{"compound": "monoclinic As1 S1 Se1", "space_group": "C2/m, #12", "method": "r2SCAN+SOC", "remark": "The undoped crystal's own electrons and holes change the coefficient by 10 μV/K or more up to 10¹⁹ per cm³ at 600 K and up to 10²⁰ at 900 K, and the second set's often at heavier doping and lower temperature too. Those values, of which some even have their sign reversed, hang on the gap, and on giving electrons and holes the same relaxation time. r2SCAN usually makes a gap too narrow. HSE06 gives these bands a gap of 0.69 eV", "intrinsic S(300 K) along the σ_max axis [μV/K]": -595, "intrinsic S(600 K) along the σ_max axis [μV/K]": -348, "intrinsic S(900 K) along the σ_max axis [μV/K]": -278, "Seebeck coefficient α without doping (second most conductive axis, T = 300 K) [μV/K]": 287, "Seebeck coefficient α without doping (second most conductive axis, T = 600 K) [μV/K]": 402, "Seebeck coefficient α without doping (second most conductive axis, T = 900 K) [μV/K]": 332}